Cs₄Ge₃PbSb₄ (#8)
functional: DFT-PBEsol
formation energy referenced to the P63mc phases of CsGeSb and CsPbSb: 13.32 meV/atom